First-principles data

compound & symmetry & functional & result \\
\hline
F2O3VW & Cmcm, orthorhombic & PBE+U & cell volume V (Z = 4) 387.0 Å³; volume per atom 13.82 Å³ \\
BSc3Tl & Pm-3m, cubic & r²SCAN & cell volume V (Z = 1) 102.2 Å³ \\
Se2SnZn & R3m, rhombohedral & PET-OMat-S+D3(BJ) (machine-learned potential) & unit cell volume (hexagonal axes) 322.3 Å³; number of atoms in the cell 12 \\
CTaW & P3m1, trigonal & GGA-PBE & unit cell volume 39.82 Å³; number of atoms in the cell 3; volume per atom 13.27 Å³ \\
Ce2NiSi3 & P-6m2, hexagonal & GGA-PBEsol & unit cell volume 110.9 Å³; number of atoms in the cell 6 \\
Ge3La2PPt4 & P4mm, tetragonal & r²SCAN & cell volume V (Z = 1) 190.3 Å³; volume per atom 19.03 Å³ \\
Cs2Ni2PdS4 & Fmmm, orthorhombic & r2SCAN+rVV10 & unit cell volume (Z = 4) 871.2 Å³ \\
KNaZn2Bi2 & P4mm & r2SCAN+SOC & unit cell volume (6 atoms) 174.0 Å³; volume per atom 29.00 Å³ \\
BaF3HMg & Cmc2_1, orthorhombic & r2SCAN+rVV10 & unit cell volume 332.6 Å³; number of atoms in the cell 24; volume per atom 13.86 Å³ \\
Al3CuRh2 & P-3m1, trigonal & DFT-LDA & unit cell volume (6 atoms) 77.33 Å³ \\
Al4GeS7 & Pmn21 & r²SCAN & conventional cell volume 573.6 Å³; number of atoms in the cell 24 \\
Ag2MgSr & R-3m, rhombohedral & GGA-PBEsol & unit cell volume (hexagonal axes, 12 atoms) 303.4 Å³ \\
CoMg7Zn & P-6, hexagonal & r²SCAN & unit cell volume (Z = 1) 172.9 Å³; volume per atom 19.21 Å³ \\
CdO4Sn3 & P3m1, trigonal & GGA-PBEsol & cell volume V (8 atoms) 145.3 Å³; volume per atom 18.16 Å³ \\
CuSn4Ti & P4/mcc, tetragonal & GGA-PBEsol & unit cell volume (12 atoms) 246.3 Å³ \\
NbO6Pb2Ti & P4/mmm, tetragonal & rev-vdW-DF2 & unit cell volume (Z = 1) 131.6 Å³; volume per atom 13.16 Å³ \\